Computed values

crystal	space group	theory	E_above_hull [meV per atom]	E_coh [eV per atom]	density of states at the Fermi level [per eV per atom]	unenhanced Sommerfeld coefficient γ [mJ/(mol K²)]	ρ_calc [g/cm³]	spin-orbit-corrected formation energy per atom [eV per atom]
MgNbIrCu	F-43m	DFT (r2SCAN)	102	5.08	1.26	11.84	10.17	-0.283